First-principles data

1. Nb3Mo2CrC4N2 in C2/m: PBEsol+DMFT (remark: not the ground state) linear specific heat coefficient γ 20.92 mJ/(mol K²)